| Crystal | Space group | Case | Theory | Result | experiment |
|---|---|---|---|---|---|
| orthorhombic AuCu$_5$Pt$_6$ | #71 | - | r²SCAN | ΔE$_f$ -0.11 eV per atom | - |
| monoclinic MgPd$_4$Pt$_2$ | #12 | - | r²SCAN | interband ε$_2$ at 0.5 eV 174; interband ε$_2$ at 0.75 eV 94; interband ε$_2$ at 1 eV 66; interband ε$_2$ at 1.25 eV 47; interband ε$_2$ at 1.5 eV 35; interband ε$_2$ at 2 eV 20 | - |
| tetragonal uranium tetraboride (UB$_4$) | #127 | - | r2SCAN-L | cell length a 7.031 angstrom; lattice parameter c 3.963 angstrom | a = 7.08, c = 3.98 Å (D1e) |
| orthorhombic In$_6$MgSr | #38 | - | r²SCAN | absolute value of the nuclear quadrupole coupling constant of magnesium 4.64 MHz; position of the highest-frequency peak in the magnesium NQR spectrum 1.28 MHz | - |
| monoclinic BaO$_8$P$_2$Pa | #15 | - | r²SCAN | phosphorus 3p occupation number per atom 1.0; phosphorus 3p band centre (filled states only, valence band top at zero) -8.25 eV; oxygen 2p occupation number per atom 4.9; oxygen 2p band centre (filled states only, valence band top at zero) -5.85 eV | - |
| cubic CdPb$_3$S$_4$ | #215 | - | r²SCAN | median optical transition energy E$_{med}$ 4.708 eV | - |
| triclinic Al$_{10}$GaKS$_{24}$Zn$_8$ | #1 | - | HSE | cell volume per atom 21.8 Å3/atom | - |
| tetragonal Cu$_4$MnTe$_4$ | #121 | - | r²SCAN | magnetization 0.20 T; spin polarization at E$_F$ 31 % | - |
| brownmillerite-type GaMnO$_5$Sr$_2$ | - | at 300 K | r2SCAN+U | frequency below which phonons contribute 50% of κ$_L$ in 100 nm grains 79 cm⁻¹; frequency below which phonons contribute 90% of κ$_L$ in 100 nm grains 354 cm⁻¹ | - |
| monoclinic NaNp$_2$O$_8$Pa | #5 | - | HSE | theoretical energy band gap 3.20 eV | - |
| tetragonal IrMgPtSc | #99 | - | GGA-PBEsol | min. optical phonon freq. at Γ (imag. as negative) 113.8 cm⁻¹; ab-plane electron-phonon resistivity at room temperature 15.76 micro-ohm cm; phonon contribution to the c-axis resistivity at room temperature 7.570 micro-ohm cm; dimensionless electron–phonon coupling λ$_{el}$-ph 0.098; electronic mean free path at room temperature 25.87 nm | - |
| K₂O₃SU | Immm, orthorhombic | - | r²SCAN | E$_{hull}$ 106 meV/atom; atomization energy per atom 5.16 eV per atom; density ρ 4.22 g/cm³; heat of formation with spin-orbit effects included -2.524 eV per atom | - |
| orthorhombic AlTaZr$_2$ | #47 | - | r²SCAN | N_4d(E$_F$) of Zr in states/(eV·Zr atom) 0.69; N_5d(E$_F$) of Ta in states/(eV·Ta atom) 0.87; N_3p(E$_F$) of Al in states/(eV·Al atom) 0.45 | - |
| hexagonal PRuY | #189 | - | HSE | density of states N(E) averaged over approximately E$_F$ ± 0.2 eV 0.223 states/eV per atom | - |
| Ba4AsBr5 | Immm | - | r²SCAN | bulk modulus B 22 GPa | - |
| cubic Al$_2$RhRu | #225 | - | PET-OMAD-S (machine-learned potential) | bulk modulus B 197 GPa | - |